First-principles data

With DFT-r2SCAN, we obtain for Ca₇Bi₃O₂ (I4/mmm) (ε_biax = +2.4% in the (001) plane, all other strains zero) a mean nearest-neighbour (NN) spacing of 2.736 Å, a d_min(Bi–first shell) of 3.289 Å and a maximum distance from Bi to its first-shell neighbors of 3.494 Å.
With DFT-r2SCAN, we obtain for TiGa7 (Fm-3m) (on the lattice of TiAl7) a mean nearest-neighbour (NN) spacing of 2.821 Å and an average distance from the Ga site to its 12 nearest neighbors of 2.821 Å.
Calculations on AlSc2In (Cmcm) (on the lattice of MgSc2In) with DFT-r2SCAN yield a mean nearest-neighbour (NN) spacing of 3.066 Å and an average distance from the Al site to its 12 nearest neighbors of 3.176 Å.
With DFT-r2SCAN, we obtain for a Ti₂Pt₃Cu₃(101̄0) slab (R32) (6.1 Å thick film) a mean nearest-neighbour (NN) spacing of 2.522 Å, a vertical distance between the film's topmost and bottommost nuclei of 4.339 Å and a minimum interatomic distance of 2.447 Å.
Calculations on Sc₄Pd₂AgIn (R3̄m) (ε_biax = +1% in the (112̄0) plane, all other strains zero) with DFT-r2SCAN yield a mean nearest-neighbour (NN) spacing of 2.906 Å, a d_min(Sc–first shell) of 2.879 Å and a maximum distance from Sc to its first-shell neighbors of 3.400 Å.
With DFT-PBEsol, we obtain for a thin film exposing the (0001) face of IrZn₂Ge (ca. 8 Å thick, in the ordered crystal's own setting, outermost Zn sites occupied by Cd) a mean nearest-neighbour (NN) spacing of 2.553 Å, a thickness t measured between outermost atomic centres of 7.115 Å and a minimum distance d_min from a substitution site to any atom in the rest of the slab of 2.827 Å.
Calculations on a LaScGa₂(110) slab (Fm3̄m) (10.0 Å thick film) with DFT-r2SCAN yield a mean nearest-neighbour (NN) spacing of 2.988 Å, a vertical distance between the film's topmost and bottommost nuclei of 7.944 Å and a minimum interatomic distance of 2.923 Å.
With r2SCAN+D3(BJ), we obtain for a 2D form of WMoS₃Se (C2/m) (3L) a mean nearest-neighbour (NN) spacing of 2.421 Å, a thickness t measured between outermost atomic centres of 15.89 Å and a mean interlayer distance of 6.313 Å.